Computed values

DFT-r2SCAN predicts that TiFeGe2 (space group Pbam, No. 55) has an elastic stiffness C11 of 217 GPa, an elastic stiffness C12 of 70.5 GPa, an elastic stiffness C13 of 83.0 GPa, an elastic stiffness C22 of 242 GPa, an elastic stiffness C23 of 90.8 GPa and an elastic stiffness C33 of 262 GPa. r2SCAN with spin–orbit coupling gives FePt2Zn (space group I4/mmm, No. 139) a m_orb(Zn) for M ∥ c of -0.002 μB and a Zn orbital moment for magnetization along the a axis of 0.000 μB. rVV10 predicts that C6H14N4O4Se2 (space group P-1, No. 2) has a B_0 of 13 GPa. r2SCAN shifted to the HSE06 gap gives BaBe(PO4)F (space group Cc) a zero-frequency electronic refractive index of 1.64, a clamped-ion dielectric permittivity ε(∞) of 2.68, a refractive index at 589 nm of 1.65, a Δn(λ → ∞) of 0.008, a double refraction for 589 nm light of 0.009 and a ν_d of 83. In the lab, BaBe(PO4)F (babefphite, I41/amd) shows a refractive index of 1.632 (at 589 nm, along c). r2SCAN+rVV10 gives Sr2InBiN (space group P4/mmm, No. 123) a magnitude of e²qQ/h at the In site of 346 MHz, a highest pure quadrupole resonance frequency of indium of 57.7 MHz, a Bi-site V_zz of -49.9 ×10²¹ V/m², an asymmetry parameter of the electric field gradient at Bi of 0.00, a magnitude of e²qQ/h at the Bi site of 510 MHz and a highest pure quadrupole resonance frequency of bismuth of 84.9 MHz. DFT (LDA) predicts that the (110) surface of Ir5CuAl4 (space group P4/mmm) (6.3 Å film) has a calculated energy gap of 0.00 eV. DFT-PBEsol gives BaCuSn2Ge (space group I4mm) an elastic modulus C33 of 98.08 GPa, an elastic modulus C44 of 41.16 GPa, an ω_max(Γ) of the simulation cell of 201.9 1/cm, a formation energy referenced to the I4mm phases of BaCuSn3 and BaCuGe3 of 7.565 meV atom⁻¹, a Poisson's ratio ν_H in the Hill approximation of 0.267 and a speed of sound (longitudinal, polycrystalline) of 3.863 km/s. HSE06 with spin–orbit coupling gives Ag2HgSnTe2S2 (space group C2, No. 5) a 300 K conductivity-to-relaxation-time ratio (undoped) of 1.1e-05 ×10¹⁸ per Ω m s, a 600 K conductivity-to-relaxation-time ratio (undoped) of 0.010 ×10¹⁸ per Ω m s and a 900 K conductivity-to-relaxation-time ratio (undoped) of 0.13 ×10¹⁸ per Ω m s. PBEsol+DMFT gives neutral interstitial He (He_i) in LaCu2O4 (space group I41/a, No. 88) (calculated in a cell of 28 atoms) (remark: doubtful: the cells may differ in a second way, such as a distortion that only some of them made, so their differences needn't come from the stated change) a largest screened d-shell local moment in the paramagnetic phase of 0.622 μB. DFT (LDA) gives FeSi2 (space group Cmce, No. 64) a calculated energy gap of 0.70 eV. When it is measured, the band gap is 0.85 eV (β, direct). DFT-r2SCAN predicts that CaMn4Al8 (space group I4/mmm, No. 139) has a Ca-site V_zz of 1.56 ×10²¹ V/m², an asymmetry parameter of the electric field gradient at Ca of 0.06, a magnitude of e²qQ/h at the Ca site of 1.54 MHz, a highest pure quadrupole resonance frequency of calcium of 0.329 MHz, a Mn-site V_zz of -5.86 ×10²¹ V/m² and an asymmetry parameter of the electric field gradient at Mn of 0.44. HISS+SOC predicts that Ge5SSeTe3 (space group Cm, No. 8) (+1% equibiaxial strain in (001)) has a calculated energy gap of 0.53 eV.